HfZrO4 (Pc), Ga on Hf's site next to Mg on Hf's site, an ordered alloy | HSE06 (remark: the host may rearrange around Ga_Hf–Mg_Hf(0); the host may rearrange around Ga_Hf–Mg_Hf(-1)) | charge-state transition level (−/0) referenced to the VBM: 1.26 eV | charge-state transition level (−/0) under the CBM: 4.32 eV
Ge2Sb2Se5 (P-3m1), Se vacancy, site 2d at 1/3 2/3 0.41 | DD-RSH-CAM (remark: further charges may be stable) | charge-state transition level (+/2+) referenced to the VBM: 0.31 eV | charge-state transition level (+/2+) under the CBM: 0.00 eV | charge-state transition level (0/+) referenced to the VBM: 0.31 eV | charge-state transition level (0/+) under the CBM: 0.00 eV
ZrSiO4 (I41/amd), Al on Si's site next to interstitial H | HSE06 | charge-state transition level (0/+) referenced to the VBM: 0.25 eV | charge-state transition level (0/+) under the CBM: 6.20 eV | charge-state transition level (2−/0) referenced to the VBM: 5.19 eV | charge-state transition level (2−/0) under the CBM: 1.26 eV
fergusonite lanthanum niobate, W<sub>Nb</sub> | HSE06 | charge-state transition level (0/+) referenced to the VBM: 4.06 eV | charge-state transition level (0/+) under the CBM: 1.31 eV